Computed values

La$_{2}$N$_{2}$Ni [I4/mmm], element: Ni by DFT-r2SCAN → average screening contribution to the Ni 2p3/2 shift 0.01 eV